- ordered Hf0.5Zr0.5Mo in Fm-3m, #225: r²SCAN spin polarisation of the current, negative for the minority spin -4 %, lowest plasma frequency of any direction 7.90 eV, highest plasma frequency of any direction 7.90 eV, resistivity times mean free path 4.4 10⁻¹⁶ Ω m², resistivity times mean free path, along the best axis 4.4 10⁻¹⁶ Ω m², resistivity times mean free path, along the worst axis 4.4 10⁻¹⁶ Ω m²